Simulation summary

Ra$_{2}$LaPtO$_{6}$ (space group Fm-3m, cubic) by r²SCAN -> net magnetic moment 1.0 μB/formula unit
NiGaCrO$_{4}$ (space group Imma, orthorhombic) by r2SCAN+U -> net magnetic moment 0.00 μB/formula unit
Zr$_{2}$IrSn (space group Pnma, orthorhombic) by r²SCAN -> net magnetic moment 0.00 μB/formula unit
Rb$_{3}$Na$_{2}$RhF$_{9}$ (space group P-3m1, trigonal) by r²SCAN -> net magnetic moment 0.00 μB/formula unit
Ba$_{2}$SrRuO$_{6}$ (space group I4/m, tetragonal) by GGA-PBEsol -> net magnetic moment 1.98 μB/formula unit
Y$_{2}$SeI$_{2}$ (space group R-3m, rhombohedral) by rev-vdW-DF2 -> net magnetic moment 0.00 μB/formula unit
MgHgBr$_{4}$ (space group R-3m, rhombohedral) by HSE06+D3 -> net magnetic moment 0.00 μB/formula unit
NaCl-type HoAs by revTPSS (remark: not the ground state) -> net magnetic moment 3.96 μB/formula unit
CuP$_{2}$MoSe$_{6}$ (space group C2, monoclinic) by PBEsol+SOC (remark: another spin order may be lower) -> net magnetic moment 2.98 μB/formula unit
CsYMnCl6 (space group P-31m) by HSE (remark: another spin order may be lower) -> net magnetic moment 5.00 μB/formula unit
CsAgAu$_{2}$S$_{2}$ (space group C2/m, monoclinic) by r²SCAN -> net magnetic moment 0.00 μB/formula unit
SrCaOs$_{4}$As$_{4}$ (space group Cmmm, orthorhombic) by r²SCAN -> net magnetic moment 0.00 μB/formula unit